Sc$_3$C$_2$ in R-3c by DFT-r2SCAN (remark: metallic, and in good metals electrons carry most of the heat) => bulk/shear modulus ratio 2.01, speed of sound (longitudinal) 7.94 km s⁻¹, transverse sound velocity 4.34 km s⁻¹, mean acoustic wave velocity 4.84 km s⁻¹, T$_{Debye}$ 581 K, κ$_{min}$ 1.5 W m-1 K-1
AuPt$_3$Ca$_4$ in P4/mmm, (100) facet, terminated by Ca$_2$Pt$_2$ over Ca$_2$PtAu by DFT-r2SCAN => WF 2.94 eV
Sc$_6$BiSe$_4$ in Cmcm, (130) facet by DFT-r2SCAN => surface energy 0.59 J m⁻²
GaPt$_2$Sb in Pmn2$_1$ by r2SCAN+rVV10 => density 13.58 g/cm^3, E$_{coh}$ 5.06 eV atom⁻¹, DOS at E$_F$ 0.24 per eV per atom
MgSrBaAsP in Cmc2$_1$ by r2SCAN+rVV10 => maximum phonon frequency 342 cm-1, ω$_{LO}$,max at Γ 342 cm-1, average phonon wavenumber 157 cm-1, θ$_D$ (from mean phonon frequency) 301 K, width of the widest forbidden frequency range between phonon bands 0 cm-1, zero-point energy 29.2 meV atom⁻¹
In$_2$TlNaCl$_4$ in P2/m by TASK (remark: doubtful) => directionally averaged hole effective mass (harmonic mean) 0.473 m_0
G-phase Ni$_{16}$Mg$_6$Ge$_7$ by DFT-r2SCAN => Re(ε) at 633 nm -9.2, imaginary part of the dielectric constant at a wavelength of 633 nm 15
Ba$_8$Al$_{10}$O$_{41}$B$_{12}$ in P-1 by DFT-r2SCAN => ν of the strongest IR band 1237 cm-1, integrated IR intensity (strongest peak) 8309 km/mol, sum of IR intensities 53400 km/mol, wavenumber of the highest-lying longitudinal polar phonon 1421 cm-1